Computed values

We ran r²SCAN on the 119Sn Mössbauer spectrum of La₈FeSn₂ in C2/m and found that its δ(Sn) relative to CaSnO₃ or SnO₂ is 1.81 mm/s, its Sn quadrupole splitting is 0.39 mm/s, its principal component of the electric field gradient at the tin site is -4.23 ×10²¹ V/m² and its asymmetry parameter η of the Sn EFG tensor is 0.85.

When BL WSSe is calculated with r2SCAN+rVV10 (remark: this method failed a lab check: work of separation), the work of separation W_sep is 0.356 J/m2.

When Sc4PbC2Bi in P-6m2 is calculated with r²SCAN, the magnitude of the Bi quadrupole coupling constant is 813 MHz and the max. NQR freq. (Bi) is 135 MHz.

We ran r2SCAN+rVV10 on Cs₃Sr₂PaSe₆ in C2/m and found that its E_above_hull is 0.0 meV per atom, its energy of cohesion is 4.33 eV atom⁻¹, its crystal density is 5.06 g/cm3 and its SOC-corrected formation energy is -1.900 eV atom⁻¹.

We ran r²SCAN on interstitial Cl in HfZr2N in Cmc21 and found that its single-atom chlorine binding energy in the host is 1.47 eV, its excess volume of the cell with one added Cl atom over the pristine cell is 13.5 Å^3 and its M_tot(host cell + one Cl atom) − M_tot(host cell) is 0.00 μB.

When La₄GaC in Cmc2₁ is calculated with r²SCAN, the 5d-projected local density of states at the Fermi level per eV per lanthanum atom is 0.73, the 4f-projected local density of states at the Fermi level per eV per lanthanum atom is 0.082, the 4s-projected local density of states at the Fermi level per eV per gallium atom is 0.047, the 4p-projected local density of states at the Fermi level per eV per gallium atom is 0.21 and the 2p-projected local density of states at the Fermi level per eV per carbon atom is 0.17.

We ran Eliashberg theory (on r2SCAN's linear response, with PBEsol's spin-orbit correction) on Sc₂BiSe in R3̄m and found that its Sommerfeld coefficient γ (r2SCAN, SOC-corrected where applicable) is 7.57 mJ/(mol K²), its superconducting transition temperature from anisotropic Eliashberg theory in r2SCAN, including any correction for spin-orbit coupling is 0.8 K, its dimensionless e-ph coupling constant is 0.46, its T_c from the isotropic Eliashberg equations using r2SCAN with any SOC correction applied is 0.8 K, its clean-limit λ_L (r2SCAN, SOC-corrected where applicable) is 67 nm and its ξ_clean (r²SCAN, incl. spin-orbit coupling correction, if any) is 570 nm.

We ran r²SCAN on MgInSn₂ in P4/mmm and found that its per-atom electron population of the occupied Sn(5p) states is 2.7 and its Sn 5p-band center vs. E_F (occupied states) is -3.17 eV.

When C₁₄H₁₂ClNO in Pc is calculated with r2SCAN+rVV10, the per-atom electron population of the occupied N(2p) states is 3.5, the centroid of the occupied N 2p PDOS (E_VBM = 0) is -4.16 eV, the per-atom electron population of the occupied Cl(3p) states is 5.1 and the centroid of the occupied Cl 3p PDOS (E_VBM = 0) is -3.49 eV.

We ran r2SCAN+rVV10 on Bi2S3 in C2/m (remark: without LO-TO splitting) and found that its highest phonon wavenumber at q = 0 (without LO–TO splitting) is 288 1/cm.

When Ca₅Al₂Si₂N₈ in Pbcn (at 600 K) is calculated with r²SCAN, the phonon thermal conductivity (κ_ph) is 2.8 W/m-K, the κ_lat without phonon-isotope scattering is 2.8 W/m-K, the phonon thermal conductivity κ_ph in grains of size 100 nm is 2.4 W/m-K, the lattice heat diffusivity is 0.96 mm²/s, the C_V/V is 2.90 MJ/(m³ K) and the specific-heat-weighted anharmonic phonon linewidth in percent of frequency is 3.7.

When dysprosium substituting for magnesium (Dy(Mg)) in majindeite (Mg₂Mo₃O₈) (site 2b at 1/3 2/3 0.44, in the growth that favours it most) is calculated with r2SCAN with HSE06 band edges (remark: further charges may be stable), the charge-state +1 formation energy (E_F at the VB maximum) is -0.74 eV.